Simulation summary

| Formula | Space group | Method | Result | expt. |
|---|---|---|---|---|
| CaO (quicklime) | #194 | r²SCAN shifted to the HSE06 gap | long-wavelength index of refraction 1.75; optical dielectric constant 3.05; refractive index at 589 nm 1.78; static electronic birefringence 0.018; birefringence Δn at 589 nm 0.020; Abbe value 36 | CaO (Fm-3m): electronic permittivity 3.27; CaO (lime, cubic, Fm-3m): refractive index 1.837 (at 589 nm) |
| MgRbCs2F5 | #71 | r²SCAN shifted to the HSE06 gap | long-wavelength index of refraction 1.50; optical dielectric constant 2.25; refractive index at 589 nm 1.51; static electronic birefringence 0.011; birefringence Δn at 589 nm 0.012; Abbe value 85 | - |
| KFeSe2O8 | #12 | r²SCAN+U shifted to the HSE06 gap | long-wavelength index of refraction 1.75; optical dielectric constant 3.07; refractive index at 589 nm 1.79; static electronic birefringence 0.013; birefringence Δn at 589 nm 0.008; Abbe value 25 | - |
| HgZnS2 | Pmn21 | r²SCAN shifted to the HSE06 gap | long-wavelength index of refraction 2.56; optical dielectric constant 6.55; refractive index at 589 nm 2.78; static electronic birefringence 0.087; birefringence Δn at 589 nm 0.147; lowest photon energy with direct absorption coefficient α_dir ≥ 1 μm⁻¹ 1.59 eV | - |
| LiZnP (lithium zinc phosphide) | #216 | r²SCAN shifted to the HSE06 gap | long-wavelength index of refraction 2.90; optical dielectric constant 8.41; refractive index at 589 nm 3.18; lowest photon energy with direct absorption coefficient α_dir ≥ 1 μm⁻¹ 2.62 eV; calculated E_onset − E_g 0.73 eV; lowest photon energy with direct absorption coefficient α_dir ≥ 10 μm⁻¹ 3.18 eV | - |
| C12H18Dy2N2NiO20 | #2 | r²SCAN+U+rVV10 shifted to the HSE06 gap | long-wavelength index of refraction 1.58; optical dielectric constant 2.49; refractive index at 589 nm 1.59; static electronic birefringence 0.163; birefringence Δn at 589 nm 0.173; Abbe value 54 | - |
| Sr2ScNbO6 | P21/c | r²SCAN shifted to the HSE06 gap | long-wavelength index of refraction 2.06; optical dielectric constant 4.23; refractive index at 589 nm 2.11; static electronic birefringence 0.009; birefringence Δn at 589 nm 0.010; Abbe value 29 | - |
| C14H10N2NiO4S4 | P-1 | r²SCAN+rVV10 shifted to the HSE06 gap | long-wavelength index of refraction 2.08; optical dielectric constant 4.34; refractive index at 589 nm 2.34; static electronic birefringence 0.809; birefringence Δn at 589 nm 1.229; lowest photon energy with direct absorption coefficient α_dir ≥ 1 μm⁻¹ 1.92 eV | - |
| Al2InTlCl8 | #148 | r²SCAN shifted to the HSE06 gap with spin–orbit coupling | long-wavelength index of refraction 1.80; optical dielectric constant 3.25; refractive index at 589 nm 1.84; static electronic birefringence 0.013; birefringence Δn at 589 nm 0.015; Abbe value 28 | - |
| BaTaO2N (barium tantalum oxynitride) | #123 | r²SCAN shifted to the HSE06 gap | long-wavelength index of refraction 2.63; optical dielectric constant 6.92; refractive index at 589 nm 3.16; static electronic birefringence 0.741; birefringence Δn at 589 nm 1.528; lowest photon energy with direct absorption coefficient α_dir ≥ 1 μm⁻¹ 1.79 eV | - |
| In(IO3)3 (indium iodate) | #173 | r²SCAN shifted to the HSE06 gap | long-wavelength index of refraction 1.94; optical dielectric constant 3.75; refractive index at 589 nm 1.99; static electronic birefringence 0.156; birefringence Δn at 589 nm 0.172; Abbe value 27 | - |
| MnLi5N4 | #59 | r²SCAN shifted to the HSE06 gap | long-wavelength index of refraction 2.52; optical dielectric constant 6.34; refractive index at 589 nm 3.01; static electronic birefringence 0.154; birefringence Δn at 589 nm 0.067; lowest photon energy with direct absorption coefficient α_dir ≥ 1 μm⁻¹ 2.15 eV | - |
| Au2SrO2 | #141 | r²SCAN shifted to the HSE06 gap with spin–orbit coupling | long-wavelength index of refraction 2.54; optical dielectric constant 6.47; refractive index at 589 nm 2.85; static electronic birefringence 0.049; birefringence Δn at 589 nm 0.143; lowest photon energy with direct absorption coefficient α_dir ≥ 1 μm⁻¹ 1.85 eV | - |
| YLaK2Te4 | #10 | r²SCAN shifted to the HSE06 gap with spin–orbit coupling | long-wavelength index of refraction 2.47; optical dielectric constant 6.08; refractive index at 589 nm 2.80; static electronic birefringence 0.169; birefringence Δn at 589 nm 0.320; lowest photon energy with direct absorption coefficient α_dir ≥ 1 μm⁻¹ 2.50 eV | - |
| LaCsGe2Br8 | #2 | r²SCAN+rVV10 shifted to the HSE06 gap | long-wavelength index of refraction 1.96; optical dielectric constant 3.85; refractive index at 589 nm 2.04; static electronic birefringence 0.155; birefringence Δn at 589 nm 0.196; Abbe value 16 | - |
| WLiRbS4 | #11 | r²SCAN+rVV10 shifted to the HSE06 gap | long-wavelength index of refraction 2.25; optical dielectric constant 5.06; refractive index at 589 nm 2.44; static electronic birefringence 0.087; birefringence Δn at 589 nm 0.143; lowest photon energy with direct absorption coefficient α_dir ≥ 1 μm⁻¹ 2.74 eV | - |
| C4N2S2BrCl | #62 | r²SCAN+rVV10 shifted to the HSE06 gap | long-wavelength index of refraction 2.15; optical dielectric constant 4.60; refractive index at 589 nm 2.47; static electronic birefringence 0.958; birefringence Δn at 589 nm 1.554; lowest photon energy with direct absorption coefficient α_dir ≥ 1 μm⁻¹ 2.47 eV | - |
| CdBiNaO4 | #74 | r²SCAN shifted to the HSE06 gap | long-wavelength index of refraction 1.97; optical dielectric constant 3.90; refractive index at 589 nm 2.08; static electronic birefringence 0.127; birefringence Δn at 589 nm 0.147; lowest photon energy with direct absorption coefficient α_dir ≥ 1 μm⁻¹ 2.78 eV | - |
| CrNaRb2Br6 | #225 | r²SCAN+U+rVV10 shifted to the HSE06 gap | long-wavelength index of refraction 1.85; optical dielectric constant 3.44; refractive index at 589 nm 1.93; Abbe value 14; lowest photon energy with direct absorption coefficient α_dir ≥ 1 μm⁻¹ 3.25 eV; calculated E_onset − E_g 0.52 eV | - |
| BiCs3O3 | #198 | r²SCAN+rVV10 shifted to the HSE06 gap | long-wavelength index of refraction 1.88; optical dielectric constant 3.55; refractive index at 589 nm 1.94; Abbe value 21; lowest photon energy with direct absorption coefficient α_dir ≥ 1 μm⁻¹ 4.33 eV; calculated E_onset − E_g 0.04 eV | - |
| BaSnSi3O9 | P-6c2 | r²SCAN shifted to the HSE06 gap | long-wavelength index of refraction 1.63; optical dielectric constant 2.66; refractive index at 589 nm 1.64; static electronic birefringence 0.017; birefringence Δn at 589 nm 0.017; Abbe value 70 | refractive index 1.674 (pabstite, at 589 nm, along c) |
| Y3Al5O12 garnet | - | r²SCAN shifted to the HSE06 gap | long-wavelength index of refraction 1.79; optical dielectric constant 3.21; refractive index at 589 nm 1.81; Abbe value 64; lowest photon energy with direct absorption coefficient α_dir ≥ 1 μm⁻¹ 6.82 eV; calculated E_onset − E_g 0.56 eV | refractive index 1.82 (garnet, cubic, at 1064 nm), electronic permittivity 3.5 (garnet) |
| Ag2SrSe2 | #166 | r²SCAN shifted to the HSE06 gap | long-wavelength index of refraction 2.80; optical dielectric constant 7.83; refractive index at 589 nm 2.81; static electronic birefringence 0.091; birefringence Δn at 589 nm 0.145; lowest photon energy with direct absorption coefficient α_dir ≥ 1 μm⁻¹ 0.85 eV | - |
| C2H6CdO6 | P21/c | r²SCAN+rVV10 shifted to the HSE06 gap | long-wavelength index of refraction 1.54; optical dielectric constant 2.38; refractive index at 589 nm 1.56; static electronic birefringence 0.073; birefringence Δn at 589 nm 0.077; Abbe value 58 | - |
| SnAl2Ga3La3O14 | #150 | r²SCAN shifted to the HSE06 gap | long-wavelength index of refraction 1.85; optical dielectric constant 3.43; refractive index at 589 nm 1.88; static electronic birefringence 0.000; birefringence Δn at 589 nm 0.001; Abbe value 47 | - |
| CaMg2BiAs | P3m1 | r²SCAN+rVV10 shifted to the HSE06 gap | long-wavelength index of refraction 3.09; optical dielectric constant 9.54; refractive index at 589 nm 3.72; static electronic birefringence 0.091; birefringence Δn at 589 nm 0.030; lowest photon energy with direct absorption coefficient α_dir ≥ 1 μm⁻¹ 1.52 eV | - |
| Sr5As3H | #193 | r²SCAN+rVV10 shifted to the HSE06 gap | long-wavelength index of refraction 2.79; optical dielectric constant 7.80; refractive index at 589 nm 3.30; static electronic birefringence 0.035; birefringence Δn at 589 nm 0.276; lowest photon energy with direct absorption coefficient α_dir ≥ 1 μm⁻¹ 1.77 eV | - |
| SrInBF6 | #1 | r²SCAN+rVV10 shifted to the HSE06 gap | long-wavelength index of refraction 1.57; optical dielectric constant 2.48; refractive index at 589 nm 1.61; static electronic birefringence 0.041; birefringence Δn at 589 nm 0.059; Abbe value 21 | - |
| Y[B(OH)4](SO4)·2H2O | #2 | r²SCAN+rVV10 shifted to the HSE06 gap | long-wavelength index of refraction 1.56; optical dielectric constant 2.43; refractive index at 589 nm 1.57; static electronic birefringence 0.014; birefringence Δn at 589 nm 0.015; Abbe value 83 | - |
| LiCsN2H4S2O6 | #2 | r²SCAN shifted to the HSE06 gap | long-wavelength index of refraction 1.55; optical dielectric constant 2.42; refractive index at 589 nm 1.57; static electronic birefringence 0.020; birefringence Δn at 589 nm 0.020; Abbe value 78 | - |
| K2GeSi3O9 | #176 | r²SCAN shifted to the HSE06 gap | long-wavelength index of refraction 1.61; optical dielectric constant 2.59; refractive index at 589 nm 1.62; static electronic birefringence 0.012; birefringence Δn at 589 nm 0.012; Abbe value 79 | - |
| NH4BeF3 (ammonium trifluoroberyllate) | #14 | r²SCAN+rVV10 shifted to the HSE06 gap | long-wavelength index of refraction 1.36; optical dielectric constant 1.84; refractive index at 589 nm 1.36; static electronic birefringence 0.010; birefringence Δn at 589 nm 0.010; Abbe value 120 | NH4BeF3 (phase not stated): refractive index 1.34 (at 589 nm) |